{"formula": "trigonal Al2Ga3InAs6", "sg": "P3m1, no. 156", "xc": "GFN1-xTB (tight binding)", "unit cell volume (Z = 1) [Å³]": 279.7}
{"formula": "NdAlO3", "sg": "R-3c", "xc": "r²SCAN", "unit cell volume (hexagonal axes) [Å³]": 317.7, "number of atoms in the cell": 30}
{"formula": "rhombohedral SnP2S6", "sg": "R3, no. 146", "xc": "PET-OMat-S+D3(BJ) (machine-learned potential)", "unit cell volume (hexagonal axes, Z = 3) [Å³]": 603.2, "volume per atom [Å³]": 22.34}
{"formula": "cubic potassium magnesium hydride (KMgH3)", "sg": "Pm-3m, no. 221", "xc": "r²SCAN", "unit cell volume [Å³]": 63.65, "number of atoms in the cell": 5}
{"formula": "trigonal NiAs2O6", "sg": "P-31m, no. 162", "xc": "r2SCAN+rVV10", "unit cell volume [Å³]": 86.64, "number of formula units Z": 1}
{"formula": "hexagonal lanthanum dialuminide (LaAl2)", "sg": "P6/mmm, no. 191", "xc": "PBEsol", "cell volume V [Å³]": 70.47, "number of formula units Z": 1, "volume per atom [Å³]": 23.49}
{"formula": "monoclinic V8In7NiO32", "sg": "C2/m, no. 12", "xc": "HSE06", "volume of the conventional unit cell [Å³]": 1275, "number of formula units Z": 2}
{"formula": "orthorhombic LaKC2O6", "sg": "Pmn21, no. 31", "xc": "SevenNet-0 (machine-learned potential)", "cell volume V [Å³]": 286.7, "number of atoms in the cell": 20}
{"formula": "Tl2Hf4N3", "sg": "R-3m", "xc": "r²SCAN", "volume of the conventional unit cell (hexagonal axes) [Å³]": 424.2, "number of atoms in the cell": 27, "volume per atom [Å³]": 15.71}
{"formula": "monoclinic Nb2Ni3O8", "sg": "C2/c, no. 15", "xc": "PBE+U", "unit cell volume [Å³]": 585.5, "number of atoms in the cell": 52}
{"formula": "alpha-tin monoxide", "sg": "P4/nmm, no. 129", "xc": "PBE+D3(BJ)", "volume of the conventional unit cell (4 atoms) [Å³]": 69.90}
{"formula": "hexagonal Al12Ru4Y3", "sg": "P63/mmc, no. 194", "xc": "r²SCAN", "unit cell volume [Å³]": 634.2, "number of formula units Z": 2}
{"formula": "trigonal Ag14Li3HBr18", "sg": "P31m, no. 157", "xc": "r2SCAN+D4", "cell volume (Z = 1) [Å³]": 991.4}
{"formula": "rhombohedral Cd4N2BrI", "sg": "R-3m, no. 166", "xc": "PBEsol", "unit cell volume (hexagonal axes) [Å³]": 458.4, "number of formula units Z": 3, "volume per atom [Å³]": 19.10}
{"formula": "hexagonal OsMg2Si", "sg": "P63/mmc, no. 194", "xc": "r²SCAN", "volume of the conventional unit cell [Å³]": 134.6, "number of atoms in the cell": 8}
{"formula": "BaSrGe4As4", "sg": "P2/m", "xc": "r2SCAN+rVV10", "unit cell volume [Å³]": 244.6, "number of formula units Z": 1, "volume per atom [Å³]": 24.46}
{"formula": "monoclinic W7Te2S12", "sg": "Cm, no. 8", "xc": "vdW-DF3-opt2", "cell volume (Z = 2) [Å³]": 805.1, "volume per atom [Å³]": 19.17}
{"formula": "fluorite-type PtGa2", "sg": "Fm-3m", "xc": "PET-OMat-S (machine-learned potential)", "unit cell volume (12 atoms) [Å³]": 218.2}
{"formula": "monoclinic europium(III) tungstate (Eu2W3O12)", "sg": "C2/c, no. 15", "xc": "PBE+U", "unit cell volume (Z = 4) [Å³]": 997.6}
{"formula": "Mg3S2Se", "sg": "Immm", "xc": "rVV10", "cell volume V (12 atoms) [Å³]": 228.3}
{"formula": "orthorhombic RhNb", "sg": "Pmma, no. 51", "xc": "r²SCAN", "conventional cell volume [Å³]": 187.7, "number of formula units Z": 6}
{"formula": "orthorhombic AgRh5Sc6", "sg": "Immm, no. 71", "xc": "r²SCAN", "unit cell volume [Å³]": 409.4, "number of atoms in the cell": 24}
{"formula": "WS2", "sg": "P42/mnm", "xc": "PET-OMAD-S (machine-learned potential)", "volume of the unit cell (Z = 2) [Å³]": 108.2, "volume per atom [Å³]": 18.03}
{"formula": "triclinic Cs3Fe4P4O16", "sg": "P1, no. 1", "xc": "r²SCAN", "cell volume V [Å³]": 464.1, "number of atoms in the cell": 27}
{"formula": "BaTaNbO6", "sg": "P2", "xc": "r²SCAN", "unit cell volume [Å³]": 631.4, "number of atoms in the cell": 45, "volume per atom [Å³]": 14.03}
{"formula": "hexagonal Ru3Th7", "sg": "P63mc, no. 186", "xc": "r²SCAN", "unit cell volume (20 atoms) [Å³]": 541.8}
{"formula": "rhombohedral SnHg3Ca2", "sg": "R-3m, no. 166", "xc": "PBE", "cell volume (hexagonal axes) [Å³]": 487.9, "number of formula units Z": 3}
{"formula": "orthorhombic Hg3AsO7B", "sg": "Pna21, no. 33", "xc": "r²SCAN", "unit cell volume (48 atoms) [Å³]": 677.3, "volume per atom [Å³]": 14.11}
{"formula": "monoclinic Mo2Nb3C", "sg": "P21/m, no. 11", "xc": "r²SCAN", "cell volume V [Å³]": 1094, "number of formula units Z": 12}
{"formula": "trigonal Zr2HfN3", "sg": "P-3m1, no. 164", "xc": "PET-OMat-S (machine-learned potential)", "unit-cell volume (Z = 1) [Å³]": 71.89}
{"formula": "orthorhombic Bi3Ru5CoMn3", "sg": "Imm2, no. 44", "xc": "r²SCAN", "unit cell volume [Å³]": 376.6, "number of formula units Z": 2}
{"formula": "mercury indium sulfide thiospinel", "xc": "revPBE", "unit cell volume (Z = 8) [Å³]": 1384}